* NSc$_2$ (R-3m): r2SCAN meta-GGA convex hull distance ΔE$_{hull}$ 53 meV/atom, cohesive energy E$_c$ 5.70 eV atom⁻¹, D(E$_F$) 0.47 per eV per atom, unrenormalised electronic heat capacity coefficient 3.30 mJ/(mol K²), density 3.57 g/cm³
* BiNiPd$_6$ (P4/mmm), +1% uniaxial deformation along [001]: PBEsol+DMFT electronic specific-heat coefficient γ 28.088 mJ/(mol K²)
* Sb$_2$TaTi$_5$ (P-4m2): PBEsol+DMFT electronic specific-heat coefficient γ 38.304 mJ/(mol K²)
* CdHPO$_3$ (cadmium phosphite) (R-3): r2SCAN meta-GGA C$_V$ at 50 K 21.6 J/(mol K), C$_V$ at 100 K 47.4 J/(mol K), C$_V$ at 200 K 75.6 J/(mol K), C$_V$ at 298 K 92.4 J/(mol K), C$_V$ at 600 K 121.8 J/(mol K), C$_V$ at 1000 K 136.2 J/(mol K)
* IrLiO$_6$Sr$_3$ (C2/c): r2SCAN meta-GGA phonon entropy at 50 K 16 J/(mol K), phonon entropy at 100 K 66 J/(mol K), phonon entropy at 200 K 170 J/(mol K), phonon entropy at 298 K 254 J/(mol K), phonon entropy at 600 K 426 J/(mol K), phonon entropy at 1000 K 561 J/(mol K)
* AgMo6Te6 (C2/m): r2SCAN+rVV10 convex hull distance ΔE$_{hull}$ 0.0 meV/atom, cohesive energy E$_c$ 4.41 eV atom⁻¹, D(E$_F$) 0.28 per eV per atom, unrenormalised electronic heat capacity coefficient 8.5 mJ/(mol K²), density 7.38 g/cm³, formation enthalpy with spin-orbit coupling -0.235 eV atom⁻¹
* Al$_2$Ir$_3$Zr (P4/mmm): r2SCAN meta-GGA convex hull distance ΔE$_{hull}$ 10 meV/atom, cohesive energy E$_c$ 6.73 eV atom⁻¹, D(E$_F$) 0.27 per eV per atom, unrenormalised electronic heat capacity coefficient 3.90 mJ/(mol K²), density 13.5 g/cm³, formation enthalpy with spin-orbit coupling -0.998 eV atom⁻¹
* Co$_4$S$_8$Zn (F-43m): r2SCAN meta-GGA convex hull distance ΔE$_{hull}$ 81 meV/atom, cohesive energy E$_c$ 3.87 eV atom⁻¹, D(E$_F$) 0.89 per eV per atom, unrenormalised electronic heat capacity coefficient 27.4 mJ/(mol K²), density 4.35 g/cm³
* Ni$_3$PtS$_6$ (R-3), R-3 ordering, 50% unlike pairs: PBEsol+DMFT electronic specific-heat coefficient γ 17.30 mJ/(mol K²)
* La3Ga3Al8 (Immm): r2SCAN meta-GGA convex hull distance ΔE$_{hull}$ 64 meV/atom, cohesive energy E$_c$ 3.94 eV atom⁻¹, D(E$_F$) 0.29 per eV per atom, unrenormalised electronic heat capacity coefficient 9.7 mJ/(mol K²), density 4.75 g/cm³
* Cs$_2$ScTe$_3$ (Cmcm): r2SCAN+rVV10 convex hull distance ΔE$_{hull}$ 44 meV/atom, cohesive energy E$_c$ 3.53 eV atom⁻¹, D(E$_F$) 0.09 per eV per atom, unrenormalised electronic heat capacity coefficient 1.32 mJ/(mol K²), density 4.48 g/cm³, formation enthalpy with spin-orbit coupling -1.309 eV atom⁻¹
* KMoNpO$_6$ (P-31c): r2SCAN meta-GGA convex hull distance ΔE$_{hull}$ 144 meV/atom, cohesive energy E$_c$ 5.62 eV atom⁻¹, D(E$_F$) 0.10 per eV per atom, unrenormalised electronic heat capacity coefficient 2.07 mJ/(mol K²), density 5.20 g/cm³, formation enthalpy with spin-orbit coupling -2.548 eV atom⁻¹